## KGe3As3 (Pnma)
r2SCAN+rVV10 results
Ge–As nearest-neighbor distance: 2.41 angstrom
K–As nearest-neighbor distance: 3.31 angstrom

## amorphous Sb50Ge17Se33
r2SCAN+rVV10 results
remark: a learned potential made the glass
mass density: 5.499 g/cm³
Young modulus: 27.028 GPa
average CN: 2.900
mean nearest-neighbour bond distance: 2.686 angstrom
energy of formation from the elements: -0.027 eV atom⁻¹